crystal & symmetry & theory & result \\
\hline
Zr3O & R32, No. 155 & r²SCAN & shear modulus μ 66.5 GPa; Young modulus 172 GPa; Poisson's ratio ν 0.30; D_calc 6.69 g cm⁻³; B 141 GPa; universal anisotropy index (5G_V/GR + KV/KR − 6) 0.31 \\
CuMnGaO4 & P4122 & r2SCAN+U & 4p orbital population per Ga atom (occupied states) 0.7; VBM-referenced center of mass of the occupied Ga 4p partial DOS -5.64 eV; 2p orbital population per O atom (occupied states) 5.0; VBM-referenced center of mass of the occupied O 2p partial DOS -4.68 eV \\